AuSb2 (Pa-3) by MACE-MPA-0 (machine-learned potential) → conventional cell volume (Z = 4) 311.9 Å³, volume per atom 25.99 Å³
monoclinic Nb1 Si6 Ta1 V1 (P2, No. 3) by DFT-r2SCAN → conventional cell volume 125.0 Å³, number of atoms in the cell 9, volume per atom 13.89 Å³
tetragonal Au1 P1 Rb1 (P4/nmm, No. 129) by r²SCAN+rVV10 → conventional cell volume (24 atoms) 769.2 Å³
tetragonal Co1 Mo2 Pt1 (I4/mmm, No. 139) by EAM (force field) → conventional cell volume 117.3 Å³, number of atoms in the cell 8